| Crystal | Space group | Case | Functional | Result |
|---|---|---|---|---|
| SrCu(OH)4·H2O | P2/c | - | r2SCAN shifted to the HSE06 gap | optical absorption edge at 1 μm⁻¹ (direct transitions only) 4.36 eV; calculated absorption onset relative to the band gap 0.05 eV; optical absorption edge at 10 μm⁻¹ (direct transitions only) 6.14 eV; absorption coefficient at 589 nm from direct transitions 0.00 per μm; ideal solar conversion efficiency of a 0.5 micron thick PV cell without phonon-assisted absorption 0.0 % |
| MgCa<sub>2</sub>AsP | Cmc2<sub>1</sub> | holes | HSE06 with spin–orbit coupling | Seebeck coefficient at 600 K and a carrier concentration of 1e+18 cm⁻³ 638 μV/K; Seebeck coefficient at 600 K and a carrier concentration of 1e+19 cm⁻³ 441 μV/K; Seebeck coefficient at 600 K and a carrier concentration of 1e+20 cm⁻³ 252 μV/K; Seebeck coefficient at 600 K and a carrier concentration of 1e+21 cm⁻³ 109 μV/K |
| Ba3SrHf4O12 | Amm2 | +3.6% biaxial strain in the (001) plane, other dimensions held | HSE12 | calculated energy band gap 5.5 eV |
| AgZn3InS5 | P1 | - | r2SCAN with spin–orbit coupling | intrinsic σ/τ at 900 K 0.00013 ×10¹⁸ per Ω m s |